First-principles data

According to LDA, C6H3F3 in C2/c (at 6 GPa) (remark: doubtful) has a hole eff. mass (directional harmonic avg.) of 3.717 m₀.
At the r2SCAN+rVV10 level, elemental chlorine in Pbca, #61 (at 8 gigapascals) shows a hole eff. mass (directional harmonic avg.) of 1.362 m₀.
According to AM05, calcium nitride chloride in R-3m, #166 (remark: doubtful) has a hole eff. mass (directional harmonic avg.) of 2.398 m₀.
At the PBEsol level, CsRbAgCuTe2 in P-6m2, #187 (periodic 2/2 multilayer) shows a hole eff. mass (directional harmonic avg.) of 0.168 m₀.
According to LDA, HfPt2S5Se in P3m1 has a hole eff. mass (directional harmonic avg.) of 0.278 m₀.
According to r2SCAN, Mg2Hg3Zn2Se7 in R3m, #160 has a hole eff. mass (directional harmonic avg.) of 0.206 m₀.
At the LAK level, LuIn2GaN4 in P3m1 shows a hole eff. mass (directional harmonic avg.) of 0.660 m₀.
According to LDA, Sr4SnGeO8 in C2/m, #12 (remark: doubtful) has a hole eff. mass (directional harmonic avg.) of 1.372 m₀.
According to rVV10, C5H3Cl2HgI2As in C2/c, #15 has a hole eff. mass (directional harmonic avg.) of 0.742 m₀.
According to vdW-DF2, SrMgOTe in P63mc, #186 has a hole eff. mass (directional harmonic avg.) of 0.505 m₀, a Voigt–Reuss–Hill shear modulus of 23.05 GPa, an E_Hill of 58.70 GPa, a C11 of 76.35 GPa and a C12 of 31.33 GPa.
At the PBEsol+D3(BJ) level, Cs2RbKF4 in P2/m, #10 (remark: doubtful) shows a hole eff. mass (directional harmonic avg.) of 2.185 m₀.
At the r2SCAN level, CdZn4S2Te3 in R3m, #160 shows a hole eff. mass (directional harmonic avg.) of 0.273 m₀.
At the MS2 level, SrMgYTaO6 in F-43m, #216 shows a hole eff. mass (directional harmonic avg.) of 1.125 m₀.
According to r2SCAN, Pb5CdSn2Te8 in Cm, #8 has a hole eff. mass (directional harmonic avg.) of 0.331 m₀.
According to r2SCAN, ScGa2Al4P7 in Imm2 has a hole eff. mass (directional harmonic avg.) of 0.489 m₀.
At the LDA level, C16H11ClO in P1, #1 shows a hole eff. mass (directional harmonic avg.) of 2.732 m₀.